crystal & space group & functional & energy of the lowest non-ferromagnetic order relative to the ferromagnetic state [meV per magnetic atom] \\
\hline
europium(II) orthosilicate (Eu₂SiO₄) & No. 14 & DFT-r2SCAN & 6 \\
iron(IV) fluoride (FeF₄) & No. 18 & r2SCAN+U & -4 \\